DFT results

formula, space group, system, method, remark, result
amorphous As29Te56Se15, -, -, r2SCAN with HSE06's shift, a learned potential made the glass, refractive index at 1550 nm 4.266
ordered Zr0.5Ti0.5Te2, P2/m, "uniaxially strained by -3% along [001], zero transverse strain", rVV10, -, lowest zone-center optical phonon frequency (negative if imaginary) 75.83 cm^-1
Ba2HgO2Cl2, C2/m, against: GaAs, DD-RSH-CAM, -, calculated DD-RSH-CAM band gap 6.80 eV
ordered Hg0.5Zn0.5Te, I-42d, temperature: 300, r2SCAN, -, c-axis lattice thermal conductivity at room temperature from the Boltzmann transport equation with r2SCAN 1.14 W/(m·K)
CsMgPuF6, Imma, -, r2SCAN+U, -, opposite-spin valence band edge below the VBM 3.45 eV; energy separation between the spin-up and spin-down conduction band minima 1.52 eV
TbGaF4, Cm, (110) surface, r2SCAN, -, surface formation energy 0.29 J/m²
AgAu6Ge, P4/mmm, -, r2SCAN, -, dNN(Ag–Au) 2.91 angstrom; Au–Au nearest-neighbor distance 2.91 angstrom; dNN(Au–Ge) 2.91 angstrom
alpha-SnSe, Pnma, "Sn vacancy, in the growth that favours it most", r2SCAN+rVV10 with HSE06 band edges, further charges may be stable, formation energy with the Fermi level at midgap 0.64 eV